Simulation summary

r2SCAN+rVV10 gives Ca<sub>3</sub>In<sub>4</sub>N<sub>3</sub> (space group I4/mmm) a maximum directional plasma frequency ω<sub>p</sub>,max of 6.47 eV and a plasma frequency anisotropy (ω<sub>p</sub>,max − ω<sub>p</sub>,min) of 4.59 eV.
r2SCAN+rVV10 predicts that CuAg3Al9 (space group I4mm) has a maximum directional plasma frequency ω<sub>p</sub>,max of 8.09 eV and a plasma frequency anisotropy (ω<sub>p</sub>,max − ω<sub>p</sub>,min) of 3.76 eV.
r2SCAN+rVV10 gives MgRhH (space group I4/mmm) a maximum directional plasma frequency ω<sub>p</sub>,max of 4.40 eV and a plasma frequency anisotropy (ω<sub>p</sub>,max − ω<sub>p</sub>,min) of 0.85 eV.